First-principles data

Task: estimate the r2SCAN+rVV10 result for Pm-3m YAg(111) on Fm-3m CoSi2(111).
Answer: W_sep 2.77 J/m2, minimum distance across the interface d_min 2.51 angstrom and interfacial contact potential -1.70 eV

Task: estimate the r2SCAN+rVV10 result for monoclinic C15H16BrNO4 (space group #4).
Answer: Br quadrupolar coupling magnitude 561 MHz and position of the highest-frequency peak in the bromine NQR spectrum 281 MHz

Q: What does DFT-r2SCAN give for a (010)-oriented surface of orthorhombic GeSi3C3Sn (space group #38) (slab thickness = 13.8 Å)?
A: The WF is 4.92 eV.

Task: estimate the r2SCAN+rVV10 with HSE06 band edges result for Mo(110) on ErAuSn(110) (remark: this method failed a lab check: a barrier's change between two metals on one substrate; 4f levels left out).
Answer: n-type barrier height 0.11 eV and p-type barrier height -0.09 eV

Task: estimate the DFT-r2SCAN result for tetragonal Sr5Ga2Ge (space group #140).
Answer: bulk modulus B 28 GPa

Q: What does DFT-r2SCAN give for monoclinic CsRbGa2TaO5(AsO4) (space group #4)?
A: The calculated density is 5.23 g cm⁻³, the E_compound − E_competing phases is 23 meV per atom and the atomisation energy per atom is 5.11 eV per atom.

Q: What does r2SCAN+rVV10 give for bilayer GaS?
A: The normal stiffness is 47.2 GPa/nm, the interfacial shear stiffness is 12.9 GPa/nm and the vertical distance between the layers' facing surface atoms is 3.22 angstrom.

Q: What does N12-SX give for InGa2N2Sb (space group P3m1) (on the lattice of InAl2N2Sb)?
A: The computed electronic band gap is 0.00 eV.

Q: What does r2SCAN with HSE06 band edges give for In on the Ta site in double perovskite barium indium tantalate (optimal growth conditions for forming the defect) (remark: further charges may be stable)?
A: The E_f(q = +1, E_F = E_VBM) is 2.99 eV, the E_f(q = 0, E_F = E_VBM) is 2.99 eV, the E_f(q = -1, E_F = E_VBM) is 4.06 eV and the E_f(q = -2, E_F = E_VBM) is 4.43 eV.

Task: estimate the DFT-PBEsol result for tetragonal Mn2Fe2Ni (space group #107) (remark: doubtful).
Answer: density of states N(E) averaged over approximately E_F ± 0.2 eV 1.047 states/eV per atom, spin polarization around the Fermi energy 25.10 %, G_VRH 109.2 GPa, E_Hill 277.2 GPa, elastic stiffness coefficient c11 438.0 GPa and elastic stiffness coefficient c12 16.89 GPa

Q: What does DFT-PBEsol give for orthorhombic Hf2ZrVN4 (space group #47) (cell parameters taken from Hf2ZrTiN4)?
A: The total magnetic moment per atom is 0.15 Bohr magnetons per atom.

Task: estimate the r2SCAN+rVV10 result for monoclinic Ta2WS6 (space group #12).
Answer: 46 component of the elastic stiffness tensor in Voigt notation 16.8 GPa

Task: estimate the DFT-r2SCAN result for monoclinic Sr4PdAg2 (space group #12).
Answer: computed electronic band gap 0.00 eV

Q: What does DFT-r2SCAN give for monoclinic CsKBi2O4 (space group #5)?
A: The K quadrupolar coupling magnitude is 3.96 MHz and the position of the highest-frequency peak in the potassium NQR spectrum is 1.98 MHz.

Task: estimate the DFT-HSE06 result for amorphous Si72Y28 oxide (remark: a learned potential made the glass).
Answer: computed E_g (with band tails) 5.903 eV

Task: estimate the r2SCAN with HSE06 band edges result for a Si dopant on a Sb site in double perovskite Ba2YSbO6 (remark: further charges may be stable).
Answer: zero-phonon line for electron capture in charge state 0 4.31 eV, d_FC (electron capture, initial charge state 0) 1.20 eV, average phonon energy ⟨ħω⟩ for electron trapping at a defect of charge 0 60 meV, lower bound to the Huang-Rhys S factor for electron capture at a centre in charge state 0 20.1, classical barrier height E_b for radiationless electron capture at defect charge 0 2.01 eV and free-to-bound emission peak (radiative electron capture, initial q = 0) 3.11 eV

Q: What does r2SCAN+U give for monoclinic Li4Mn3V3W2O16 (space group #8) (remark: the magnetic order is undecided)?
A: The largest local moment is 4.02 μ_B, the μ_0M_s is 0.00 T and the E(lowest non-FM order) − E(FM) is -5 meV per magnetic atom.

Q: What does r2SCAN+U give for monoclinic Mg2TiTa2O8 (space group #15)?
A: The occupation n_3d per Ti atom is 2.4, the barycentre of the filled part of the Ti 3d band referenced to the valence band edge E_v is -1.53 eV, the occupation n_5d per Ta atom is 2.4, the barycentre of the filled part of the Ta 5d band referenced to the valence band edge E_v is -7.32 eV, the occupation n_2p per O atom is 5.1 and the barycentre of the filled part of the O 2p band referenced to the valence band edge E_v is -6.02 eV.

Task: estimate the DFT-PBEsol result for Ca4MgZnP2As2 (space group Cm).
Answer: bulk modulus B 53 GPa

Task: estimate the DFT-r2SCAN result for tetragonal SrMgSi2P4 (space group #82).
Answer: 11 component of the elastic stiffness tensor in Voigt notation 143 GPa, 12 component of the elastic stiffness tensor in Voigt notation 56.5 GPa, 13 component of the elastic stiffness tensor in Voigt notation 46.2 GPa, 33 component of the elastic stiffness tensor in Voigt notation 51.2 GPa, 44 component of the elastic stiffness tensor in Voigt notation 36.2 GPa and 66 component of the elastic stiffness tensor in Voigt notation 21.7 GPa

Task: estimate the r2SCAN+rVV10 result for amorphous Si29.7Zr3.7O66.7 (remark: a learned potential made the glass; the cells have voids).
Answer: vibrational specific heat (harmonic, T = 100 K) 0.248 kJ/(kg K), vibrational specific heat (harmonic, T = 150 K) 0.386 kJ/(kg K), vibrational specific heat (harmonic, T = 200 K) 0.500 kJ/(kg K), vibrational specific heat (harmonic, T = 250 K) 0.597 kJ/(kg K), vibrational specific heat (harmonic, T = 300 K) 0.677 kJ/(kg K) and vibrational specific heat (harmonic, T = 400 K) 0.800 kJ/(kg K)

Q: What does r2SCAN with HSE06 band edges give for an O dopant on a N site in cubic antiperovskite Ca3BiN (optimal growth conditions for forming the defect)?
A: The defect formation enthalpy with the Fermi energy at midgap is -0.52 eV.

Q: What does r2SCAN+rVV10 give for a film of YP(100) on CeO2(110) (remark: this method failed a lab check: work of separation)?
A: The W_sep is 0.97 J/m2.

Q: What does r2SCAN+rVV10 give for hexagonal pentatitanium trisilicide (Ti5Si3) (space group #193)?
A: The E_form is -0.82 eV per atom.
In experiments on it, the formation enthalpy is -579 kJ/mol (hexagonal).